Crystal; Space group; Case; Theory; Remark; Longitudinal acoustic velocity (polycrystalline average) [km/s]; S-wave velocity of the polycrystalline material [km/s]; Debye temperature from elastic wave velocities [K]; observed
Sr2Ca4Te5Se; C2/m; -; PBEsol; -; 4.001; 2.335; 243.6; -
HfZrAg; I4mm; -; PBEsol; -; 4.231; 2.190; 267.9; -
triclinic HgZnAgI5; P1, triclinic; -; PBEsol; -; 1.488; 0.912; 87.89; -
orthorhombic ZnV5; Cmmm, orthorhombic; -; PBEsol; -; 6.080; 2.824; 402.7; -
cubic HfAg2SO6; Fm-3m, cubic; -; PET-OMat-S+D3(BJ) (machine-learned potential); -; 6.192; 3.177; 482.5; -
cubic Ag2Sb; Fm-3m, cubic; -; MACE-MPA-0 (machine-learned potential); -; 2.871; 0.928; 109.3; -
cubic Pd7Hf; Fm-3m, cubic; pressurized to 3 GPa; SevenNet-l3i5 (machine-learned potential); -; 4.823; 2.255; 302.5; -
monoclinic Cd2Mg2Te3S; Cm, monoclinic; -; PBEsol; -; 3.610; 1.728; 184.6; -
triclinic Ge3Se4O2; P1, triclinic; -; PBEsol; -; 3.358; 1.973; 230.6; -
cubic TlMnNb6; Pm-3, cubic; -; PET-OMat-S (machine-learned potential); -; 4.905; 1.835; 237.0; -
Rb3MnH6; Fm-3m; -; PET-OMat-S (machine-learned potential); -; 3.575; 2.114; 271.2; -
cubic IrMn3; Pm-3n, cubic; -; SevenNet-0 (machine-learned potential); not the ground state; 3.452; 2.154; 298.6; -
monoclinic PdMnTe4; C2/m, monoclinic; -; PBEsol; -; 3.286; 1.766; 203.5; -
monoclinic InHf5N4; Pm, monoclinic; -; r2SCAN+D3(BJ); -; 5.086; 2.930; 401.9; -
orthorhombic Pd3PtTi2; Pmm2, orthorhombic; -; PBEsol; -; 4.892; 2.223; 303.8; -
rock-salt ZnO; Fm-3m; -; PBEsol; -; 6.365; 3.169; 496.4; "ZnO (P63mc): longitudinal speed of sound = 6.4 km/s (300 K), transverse speed of sound = 2.86 km/s (298 K); ZnO (wurtzite, P63mc): Debye temperature = 400 K (300 K)"
cubic CuMn4Te8; F-43m, cubic; -; PET-OMat-S (machine-learned potential); -; 2.870; 1.505; 168.1; -
cubic IrTa3; Pm-3n, cubic; -; PET-OMAD-S (machine-learned potential); -; 4.633; 2.523; 327.7; -